First-principles data

cubic TaMn4Ru (space group No. 216) by r²SCAN → total spin mag. moment incl. SO coupling 1.06 μB per formula unit
tetragonal Y5Pt2Au (space group No. 140) by r²SCAN → total spin mag. moment incl. SO coupling 0.63 μB per formula unit
Co10B3Sb (space group Fm-3m) by r²SCAN → total spin mag. moment incl. SO coupling 10.65 μB per formula unit
tetragonal Sc5SnSi2 (space group No. 140) by r²SCAN → total spin mag. moment incl. SO coupling 0.99 μB per formula unit
rhombohedral BaSrPtGa (space group No. 160) by r²SCAN+rVV10 → total spin mag. moment incl. SO coupling 0.17 μB per formula unit
Fr2Cu2Cl5 (space group Imma) by r²SCAN+rVV10 → total spin mag. moment incl. SO coupling 0.72 μB per formula unit
tetragonal Cs4NaPu3O12 (space group No. 87) by r²SCAN+U → total spin mag. moment incl. SO coupling 4.67 μB per formula unit
monoclinic Ba12Pt2Bi5 (space group No. 12) by r²SCAN+rVV10 → total spin mag. moment incl. SO coupling 0.97 μB per formula unit